1. orthorhombic Cu3Pd5 [Cmmm, no. 65]: r2SCAN bulk modulus 176 GPa